We ran r2SCAN meta-GGA on SrAg₂Zn₂ (I4/mmm, no. 139) and found that its Sr-site V_zz is -1.12 ×10²¹ V/m², its EFG asymmetry parameter η at the Sr site is 0.00, its absolute value of the nuclear quadrupole coupling constant of strontium is 8.29 MHz, its highest-frequency Sr NQR line is 1.38 MHz, its Ag-site V_zz is 7.36 ×10²¹ V/m² and its EFG asymmetry parameter η at the Ag site is 0.00. When Hf₂₃Y₉.₆Sc₂.₈O₆₄.₆ glass is calculated with r2SCAN+rVV10 (remark: a learned potential made the glass), the density is 8.075 g/cm³, the tensile modulus is 138.561 GPa, the average coordination number of the cations is 6.471, the average nearest-neighbor bond length is 2.166 Å and the formation energy per atom (E_form) is -3.789 eV atom⁻¹. When SrScSb (P4/nmm, no. 129) is calculated with DFT-LDA, the electronic DOS in a window of about ±0.2 eV centered on the Fermi energy is 1.403 states/eV per atom. When ScMgNi (I4mm, no. 107) is calculated with r2SCAN meta-GGA, the average Bader volume of Sc is 13.2 Å³, the average Bader volume of Mg is 10.5 Å³ and the average Bader volume of Ni is 29.9 Å³. When CaTiGeO₅ (C2/c, no. 15) is calculated with r2SCAN meta-GGA, the G-modulus is 36.8 GPa, the tensile modulus is 100 GPa, the lateral contraction ratio ν is 0.36, the density is 4.13 g/cm³, the hydrostatic bulk modulus is 118 GPa and the A^U is 50. When Ag₂CdSnTe₂Se₂ (Fmm2, no. 42) is calculated with HSE06 hybrid DFT, the computed smallest direct band-gap energy E_g,dir is 0.41 eV and the computed electronic band gap E_g with SOC included is 0.32 eV. We ran r2SCAN meta-GGA on V₅Sn₂Sb (I4/mcm, no. 140) and found that its total magnetic moment per atom is 0.00 μ_B/atom. We ran HSE06 hybrid DFT on the (101) face of RhPd₅ (P4/mmm, no. 123) (5.3 Å thick film) (remark: doubtful: it includes the strain energy of another functional's geometry) and found that its surface energy is 1.67 J m-2. We ran r2SCAN meta-GGA on the (001) face of Sc₆AsS₄ (Cmcm, no. 63) (terminated by half a layer of Sc, with S and Sc beneath) and found that its surface energy is 1.09 J m-2. We ran r2SCAN meta-GGA on Y₃P₂ (Pnma, no. 62) and found that its enthalpy of formation is -1.43 eV atom⁻¹. We ran r2SCAN meta-GGA on La₃Fe₇B₂ (R3̄m, no. 166) and found that its Fe–B nearest-neighbor distance is 2.13 Å, its Fe–Fe nearest-neighbor distance is 2.58 Å and its La–Fe nearest-neighbor distance is 3.06 Å. We ran r2SCAN+rVV10 on Rb₃Ag₂CeBr₉ (C2/m, no. 12) and found that its saturation magnetization is 0.022 T and its DOS spin polarization at E_F is 28 %.